At the rev-vdW-DF2 level, NaSnN (P63mc) shows a cell volume V (6 atoms) of 107.0 Å³. At the GFN1-xTB (tight binding) level, Ni₂Si (nickel silicide) (Fm-3m) shows a cell volume V (Z = 4) of 169.8 Å³ and a volume per atom of 14.15 Å³. According to r2SCAN+rVV10, PtZrSe₃Te (Pm) has a cell volume V (Z = 1) of 146.6 Å³. According to r2SCAN+SOC, BaPdInZn2 (I4mm) has a cell volume V (Z = 2) of 235.4 Å³.